formula & space group & method & remark & result \\
\hline
tetragonal InLuTe & P4/nmm & r²SCAN+rVV10 & - & unit cell volume (Z = 2) 159.6 Å³ \\
hexagonal GaMoNbC & P6$_3$mc & r2SCAN & - & unit cell volume (8 atoms) 110.7 Å³ \\
GeSi7C8 & P3m1 & PET-OMAD-S (machine-learned potential) & - & unit-cell volume 168.6 Å³; number of formula units Z 1 \\
tetragonal Al$_2$InMn & P4$_2$/mnm & r2SCAN & - & unit cell volume (16 atoms) 293.0 Å³ \\
PtIrNi2Si2 & P3m1 & N12 & doubtful: it relaxed to a cell whose proportions differ from the given one's by over 8% & volume of the conventional unit cell (6 atoms) 75.89 Å³; volume per atom 12.65 Å³ \\
NaSn2SbCl8 & P2/m & r²SCAN+rVV10 & - & unit-cell volume 344.9 Å³; number of formula units Z 1 \\
Ag2IrNiCu2Al2 & P-4m2 & PBEsol & - & cell volume V (8 atoms) 108.0 Å³; volume per atom 13.50 Å³ \\
BaSrTiSnO6 & Pmmm & PBEsol & - & unit-cell volume (Z = 1) 130.0 Å³; volume per atom 13.00 Å³ \\
trigonal Fe$_8$Ni$_3$TeO$_{18}$ & P3 & r²SCAN+U & - & cell volume V 307.5 Å³; number of formula units Z 1 \\
cubic Pd & Fm$\bar{3}$m & r2SCAN & - & unit-cell volume (4 atoms) 59.88 Å³ \\
tetragonal CuCeOTe & P4/nmm & MACE-MPA-0 (machine-learned potential) & - & volume of the unit cell 156.5 Å³; number of atoms in the cell 8 \\
cubic Li$_3$As & Fm$\bar{3}$m & PBEsol & - & conventional cell volume (Z = 4) 224.6 Å³ \\